Within r2SCAN+rVV10, TlPb₈O₄Br₉ (space group P4/n, no. 85) is found to have a 6s orbital population per Tl atom (occupied states) of 2.0, an occupied Tl 6s band center relative to the valence band maximum of -3.47 eV, a 6p orbital population per Tl atom (occupied states) of 0.6, an occupied Tl 6p band center relative to the valence band maximum of -2.04 eV, a 6s orbital population per Pb atom (occupied states) of 1.9 and an occupied Pb 6s band center relative to the valence band maximum of -5.83 eV.
Within r2SCAN + SOC, Fe₂Pd₉Zn (space group P4/mmm, no. 123) is found to have a magnetic anisotropy constant K of -0.44 MJ/m³, a magnetocrystalline anisotropy energy of -0.24 meV per magnetic atom and a spin-only saturation magnetization μ₀M_s of 0.62 T.
cubic Ba₂MgWO₆(111)/hexagonal WSe₂(0001) was studied in r2SCAN+rVV10 with HSE06 band edges, where its Ev(Ba₂MgWO₆) - Ev(WSe₂) equals -0.199 eV and its Ec(Ba₂MgWO₆) - Ec(WSe₂) equals 2.67 eV.
Within r2SCAN+rVV10, CaLa₂Se₃ (space group Immm, no. 71) is found to have an intensity reflection coefficient at 450 nm of 9 %, an intensity reflection coefficient at 550 nm of 18 %, an intensity reflection coefficient at 633 nm of 16 % and an intensity reflection coefficient at 650 nm of 15 %.
Within DFT-r2SCAN, Tb2Ni2Sn (space group Immm) is found to have an interband contribution to ε2 at 3 eV of 11 and an interband contribution to ε2 at 5 eV of 7.4.
Within DFT-r2SCAN, SrCu₃Al₅ (space group Cmcm, no. 63) is found to have a principal component of the electric field gradient at the strontium site of 0.78 ×10²¹ V/m², an EFG asymmetry parameter η at the Sr site of 0.25, a magnitude of CQ(Sr) of 5.77 MHz and a frequency of the uppermost Sr NQR line of 0.957 MHz.
Ag₆Zn₆In (space group Immm, no. 71) was studied in DFT-r2SCAN, where its K0 equals 93 GPa.
Li₃NiIn₂O₆ (space group C2/m, no. 12) was studied in DFT-HSE06, where its theoretical minimum vertical gap between the valence and conduction bands equals 2.21 eV.
LaBiTe (space group Pnma, no. 62) was studied in r2SCAN+rVV10, where its energy above the convex hull equals 45 meV atom⁻¹, its E_coh per atom equals 4.48 eV atom⁻¹, its ρ equals 8.04 g cm⁻³ and its formation enthalpy with spin-orbit coupling equals -1.377 eV atom⁻¹.
Hf₂RhGe (space group P2₁/m, no. 11) was studied in DFT-r2SCAN, where its principal component of the electric field gradient at the rhodium site equals 7.59 ×10²¹ V/m², its EFG asymmetry parameter η at the Rh site equals 0.46, its principal component of the electric field gradient at the germanium site equals 4.61 ×10²¹ V/m², its EFG asymmetry parameter η at the Ge site equals 0.13, its magnitude of CQ(Ge) equals 21.8 MHz and its frequency of the uppermost Ge NQR line equals 3.63 MHz.
La₄Pd₂Sn₅ (space group C2/m, no. 12) was studied in DFT-r2SCAN, where its rigidity modulus equals 33.6 GPa, its elastic modulus equals 86.4 GPa, its Poisson ratio (ν) equals 0.29, its ρ equals 7.47 g cm⁻³, its bulk modulus (K) equals 67.5 GPa and its universal anisotropy index A^U equals 0.37.
Within DFT-HSE06, K2SrSnCl6 (space group R3) is found to have a theoretical minimum vertical gap between the valence and conduction bands of 4.65 eV, a theoretical SOC-corrected band gap of 4.56 eV and a theoretical Eg^dir (with SOC) of 4.56 eV.